Calculated properties

When CsGaH4 in Pnma is calculated with r2SCAN, the energy above hull is 0.0 meV/atom, the cohesive energy is 2.42 eV/atom and the density is 2.96 g/cm³.
We ran r2SCAN on tetragonal Ti$_{4}$ZnBi$_{2}$ in I4/mcm and found that its computed band gap is 0.00 eV.
We ran r2SCAN+U+rVV10 on triclinic MnMo$_{2}$Cl$_{10}$ in P$\bar{1}$ and found that its energy above hull is 15 meV/atom and its density is 3.12 g/cm³.
We ran r2SCAN on orthorhombic Sr$_{6}$Au$_{5}$Bi in Cmmm and found that its field gradient Vzz (Bi) is -6.96 ×10²¹ V/m², its field gradient's asymmetry (Bi) is 0.49, its quadrupole coupling size (Bi) is 71.1 MHz and its highest NQR line (Bi) is 11.6 MHz.